PET-MAD-S 1.6+D3(BJ) (machine-learned potential) gives ordered W₀.₅Mo₀.₅Se₂ in Pmmn, no. 59 a unit cell volume of 249.2 Å³ and a number of atoms in the cell of 12.
GGA-PBEsol gives Ag₆InSn₂ in C2/m, no. 12 (remark: doubtful) a volume of the unit cell of 358.7 Å³ and a number of formula units Z of 2.
PBE+D3 gives tin monoxide in Pmn2₁, no. 31 (remark: doubtful: it relaxed to a cell whose proportions differ from the given one's by over 8%) a unit cell volume (Z = 2) of 75.34 Å³ and a volume per atom of 18.83 Å³.
rigid-ion Morse (force field) predicts that SnSi2O6 in C2 has a cell volume (Z = 2) of 266.8 Å³.
r2SCAN+U predicts that Ca₃CoRhO₆ in P1̄, no. 2 has a conventional cell volume of 261.1 Å³ and a number of formula units Z of 2.
MACE-MPA-0 (machine-learned potential) gives K₄InBr₅ in I4/m, no. 87 a unit cell volume of 758.3 Å³ and a number of atoms in the cell of 20.
optB88-vdW predicts that NiCuCl6 in R-3 has a cell volume (hexagonal axes, 24 atoms) of 475.8 Å³.
MACE-MPA-0 (machine-learned potential) predicts that PbHgS₂ in R3m, no. 160 has a unit cell volume (hexagonal axes, Z = 3) of 341.7 Å³ and a volume per atom of 28.48 Å³.
r2SCAN+rVV10 predicts that Fe2SeS2 in R-3m has a unit cell volume (hexagonal axes, Z = 3) of 277.3 Å³.
MACE-MPA-0 (machine-learned potential) predicts that MgSnO₂ in P6̄m2, no. 187 has a volume of the conventional unit cell (4 atoms) of 61.93 Å³.
GGA-PBE gives hcp Sc in P63/mmc a unit cell volume (2 atoms) of 49.26 Å³.
GGA-PBEsol gives Ga₂AlAsSb₂ in I4̄m2, no. 119 a unit-cell volume of 256.3 Å³ and a number of atoms in the cell of 12.
GGA-PBEsol predicts that Ti₆Fe₃CoZn₂ in I4mm, no. 107 has a unit cell volume of 317.9 Å³ and a number of formula units Z of 2.
GGA-PBEsol gives ordered Mg₀.₅Zn₀.₅Se in Cm, no. 8 a unit cell volume (16 atoms) of 387.8 Å³.
r2SCAN+U gives Ni2VO4F in I41/amd a volume of the unit cell of 389.1 Å³ and a number of formula units Z of 4.
GGA-PBE gives ordered Si₀.₅Ge₀.₅ in Cm, no. 8 a conventional cell volume of 527.4 Å³ and a number of atoms in the cell of 24.
PBE+D3(BJ) predicts that HfSSe in P2₁/m, no. 11 has a unit cell volume (6 atoms) of 138.1 Å³.
r2SCAN+rVV10 gives KCuHfSe₃ in Cmcm, no. 63 a cell volume of 561.6 Å³ and a number of atoms in the cell of 24.
r2SCAN+rVV10 predicts that K₂SrCdBi₂ in Pmc2₁, no. 26 has a unit-cell volume (Z = 2) of 418.7 Å³.
revTPSS gives Ba4B11O20F in Cmc21 a cell volume V of 1771 Å³, a number of formula units Z of 4 and a volume per atom of 12.30 Å³.
r2SCAN+rVV10 predicts that ZrTiTa₂Nb₄Ge₄ in I4mm, no. 107 has a unit cell volume of 414.5 Å³ and a number of atoms in the cell of 24.
SevenNet-l3i5 (machine-learned potential) gives Pd₆TlBBi in P6̄, no. 174 a unit cell volume of 147.2 Å³ and a number of atoms in the cell of 9.
r²SCAN predicts that LaCuS₂ in R3̄m, no. 166 has a unit cell volume (hexagonal axes, 12 atoms) of 354.2 Å³.
AM05 gives B2 NbRu in Pm3̄m, no. 221 a unit-cell volume (2 atoms) of 30.75 Å³.